Q: What does r²SCAN+rVV10 give for Y2Rb2Te3Se (space group P3m1)?
A: The number of electrons in occupied 4p states per Rb atom is 6.0, the VBM-referenced center of mass of the occupied Rb 4p partial DOS is -11.32 eV, the number of electrons in occupied 4d states per Y atom is 1.8, the number of electrons in occupied 5s states per Te atom is 1.7, the VBM-referenced center of mass of the occupied Te 5s partial DOS is -10.11 eV and the number of electrons in occupied 5p states per Te atom is 4.8.

Task: estimate the r²SCAN+rVV10 result for C10H9NO6Zn (space group P-1).
Answer: m_e* (13° from [111]) 3.2 m0, electron effective mass along a direction 22° from [100] 4.7 m0 and effective electron mass at 17° to the c direction 11 m0

Q: What does hybrid DFT (HSE06) give for Tl3CuP2Te2 (space group P-4m2) (cell parameters taken from CuIn3P2Te2) (remark: doubtful: the k-points may have missed a band edge, or a crossing of bands)?
A: The theoretical smallest direct gap is 0.151 eV.

Task: estimate the hybrid DFT (HSE06) result for SrLiBO3 (space group P21/c) (based on the r2SCAN crystal structure).
Answer: theoretical band gap E_g 6.23 eV
Experimentally, SrLiBO3 (P21/c) has an optical gap of 5.81 eV (powder, Gd-doped phosphor study, sol-gel, diffuse reflectance).

Task: estimate the DFT (r2SCAN) result for Al3GaPt2Sc2 (space group Cm).
Answer: mean atoms-in-molecules (AIM) charge on Sc 1.60 e, mean atoms-in-molecules (AIM) charge on Pt -3.45 e, mean atoms-in-molecules (AIM) charge on Ga -0.32 e and mean atoms-in-molecules (AIM) charge on Al 1.34 e

Task: estimate the r²SCAN+rVV10 result for ScI2Cl (space group C2/m).
Answer: average volume per atom 35.5 Å3/atom

Task: estimate the hybrid DFT (HSE06) result for Ti3Rh (space group Cmcm).
Answer: heat of formation -0.53 eV/atom

Q: What does DFT (r2SCAN) give for Y3Ga5Al6 (space group Pmmn)?
A: The closest Ga–Al contact distance is 2.51 angstrom, the smallest aluminum–aluminum separation d_min is 2.62 angstrom and the closest Y–Ga contact distance is 3.06 angstrom.

Q: What does DFT (r2SCAN) give for AlCo2Y2 (space group Immm)?
A: The density ρ is 5.60 g/cm3, the E_compound − E_competing phases is 7 meV atom⁻¹, the E_coh per atom is 4.53 eV/atom and the density of states at the Fermi level is 0.40 per eV per atom.

Task: estimate the DFT (r2SCAN) result for Eu2SiO3Cl2 (space group I4/m) (300 K).
Answer: single-grain lattice thermal conductivity κ_l (a axis, 100 nm grain) 0.65 W m⁻¹ K⁻¹, intragrain lattice thermal conductivity along b for a grain size of 100 nm 0.65 W m⁻¹ K⁻¹ and lattice thermal conductivity κ_L of an individual 100 nm crystallite along the c axis 0.70 W m⁻¹ K⁻¹

Q: What does r²SCAN shifted to the HSE06 gap give for CuAgBa2Te2F2 (space group P-4m2)?
A: The n_∞ is 2.43, the electronic dielectric constant is 5.91, the 589 nm refractive index is 2.62, the optical anisotropy Δn in the long-wavelength limit is 0.119, the birefringence at a wavelength of 589 nm is 0.185 and the direct-transition absorption onset at α = 1 × 10⁴ cm⁻¹ is 2.81 eV.

Q: What does r²SCAN+D4 give for Pt5Li14B10C10 (space group R-3m)?
A: The density ρ is 6.21 g/cm3, the E_compound − E_competing phases is 12 meV atom⁻¹ and the density of states at the Fermi level is 0.08 per eV per atom.

Task: estimate the r²SCAN+rVV10 result for BaRh2 (space group Fd-3m).
Answer: average volume per atom 19.9 Å3/atom

Task: estimate the DFT (r2SCAN) result for trichromium silicide (space group Pm-3n).
Answer: density ρ 6.67 g/cm3, E_compound − E_competing phases -17 meV atom⁻¹, E_coh per atom 3.94 eV/atom and density of states at the Fermi level 0.58 per eV per atom
In the lab, Cr3Si (Pm-3n) shows a density of 6.4 g/cm³.

Q: What does DFT (r2SCAN) give for CaPtP2O8 (space group P-3)?
A: The elastic stiffness C11 is 134 GPa, the elastic stiffness C12 is 46.4 GPa, the elastic stiffness C13 is 50.7 GPa, the elastic stiffness C33 is 103 GPa, the elastic stiffness C44 is 37.2 GPa and the elastic stiffness C14 is 6.3 GPa.

Task: estimate the r²SCAN+rVV10 result for AuGdBaSe2S (space group Cmcm).
Answer: E_hull 13 meV atom⁻¹, E_coh per atom 4.92 eV/atom, density ρ 7.38 g/cm3 and E_form (SOC) -1.782 eV/atom